Pd(S$_{1-x}$Se$_{x}$)$_{2}$ (x = 0.25) in Pbca, orthorhombic, random substitutional alloy | r²SCAN+rVV10 | alloy mixing energy E$_{mix}$ 9.8 meV atom⁻¹ | interaction parameter Ω 0.078 eV per shared site | theoretical density 5.41 g/cm^3 | relative volume of mixing ΔV$_{mix}$/V$_{Vegard}$ 0.5 %
Ta0.75Nb1.25O5 in C2/c, random alloy | DFT-r2SCAN | alloy mixing energy E$_{mix}$ 1.2 meV atom⁻¹ | interaction parameter Ω 0.018 eV per shared site | theoretical density 6.54 g/cm^3 | relative volume of mixing ΔV$_{mix}$/V$_{Vegard}$ 0.0 %
Sc0.75Zr0.25Ir3B4 in P63/m, random alloy | DFT-r2SCAN | alloy mixing energy E$_{mix}$ -3.5 meV atom⁻¹ | interaction parameter Ω -0.149 eV per shared site | theoretical density 12.99 g/cm^3 | relative volume of mixing ΔV$_{mix}$/V$_{Vegard}$ 0.0 %
Cd$_{x}$Ge$_{1-x}$Te (x = 0.629) in F$\bar{4}$3m, cubic, random substitutional alloy | r²SCAN+rVV10 (remark: The cell didn't keep the structure that is given, since its atoms moved up to 1.2 Å from their sites and it was strained by 14%, so its values are those of a distorted form) | alloy mixing energy E$_{mix}$ -26.6 meV atom⁻¹ | interaction parameter Ω -0.228 eV per shared site | theoretical density 5.79 g/cm^3 | relative volume of mixing ΔV$_{mix}$/V$_{Vegard}$ -6.9 %
Pb$_{x}$Cd$_{1-x}$S (x = 0.756) in Fm$\bar{3}$m, cubic, random substitutional alloy | r²SCAN+rVV10 | alloy mixing energy E$_{mix}$ 19.5 meV atom⁻¹ | interaction parameter Ω 0.212 eV per shared site | theoretical density 7.26 g/cm^3 | relative volume of mixing ΔV$_{mix}$/V$_{Vegard}$ 0.5 %
Mn$_{x}$Pd$_{1-x}$NiAs (x = 0.5) in P$\bar{6}$2m, hexagonal, random substitutional alloy | DFT-r2SCAN | alloy mixing energy E$_{mix}$ 7.8 meV atom⁻¹ | interaction parameter Ω 0.093 eV per shared site | theoretical density 8.67 g/cm^3 | relative volume of mixing ΔV$_{mix}$/V$_{Vegard}$ -0.4 %
Cu2ZnSi0.125Ge0.875S4 in Pmn21, random alloy | DFT-r2SCAN | alloy mixing energy E$_{mix}$ 0.4 meV atom⁻¹ | interaction parameter Ω 0.028 eV per shared site | theoretical density 4.36 g/cm^3 | relative volume of mixing ΔV$_{mix}$/V$_{Vegard}$ 0.0 %
Ba$_{x}$Ru$_{1-x}$O (x = 0.969) in Fm$\bar{3}$m, cubic, random substitutional alloy | DFT-r2SCAN | alloy mixing energy E$_{mix}$ 10.4 meV atom⁻¹ | interaction parameter Ω 0.690 eV per shared site | spin magnetisation per atom 0.03 μ_B/atom | theoretical density 6.01 g/cm^3 | relative volume of mixing ΔV$_{mix}$/V$_{Vegard}$ 0.8 %
Y$_{2}$Mo$_{0.5}$Mn$_{1.5}$O$_{7}$ in Fd$\bar{3}$m, cubic, random substitutional alloy | r²SCAN+U | alloy mixing energy E$_{mix}$ -6.1 meV atom⁻¹ | interaction parameter Ω -0.180 eV per shared site | spin magnetisation per atom 0.50 μ_B/atom | theoretical density 5.49 g/cm^3 | relative volume of mixing ΔV$_{mix}$/V$_{Vegard}$ 1.3 %
(V$_{x}$Al$_{1-x}$)$_{2}$O$_{3}$ (x = 0.25) in R$\bar{3}$c, rhombohedral, random substitutional alloy | r²SCAN+U | alloy mixing energy E$_{mix}$ 30.0 meV atom⁻¹ | interaction parameter Ω 0.400 eV per shared site | spin magnetisation per atom 0.00 μ_B/atom | theoretical density 4.24 g/cm^3 | relative volume of mixing ΔV$_{mix}$/V$_{Vegard}$ 0.5 %
CdSiAsP in I$\bar{4}$2d, tetragonal, random substitutional alloy | DFT-r2SCAN | alloy mixing energy E$_{mix}$ 5.3 meV atom⁻¹ | interaction parameter Ω 0.043 eV per shared site | theoretical density 4.54 g/cm^3 | relative volume of mixing ΔV$_{mix}$/V$_{Vegard}$ -0.1 %
Cu$_{2}$CdGeTe$_{2}$Se$_{2}$ in I$\bar{4}$2m, tetragonal, random substitutional alloy | r²SCAN+rVV10 | alloy mixing energy E$_{mix}$ 14.4 meV atom⁻¹ | interaction parameter Ω 0.115 eV per shared site | theoretical density 5.93 g/cm^3 | relative volume of mixing ΔV$_{mix}$/V$_{Vegard}$ 0.0 %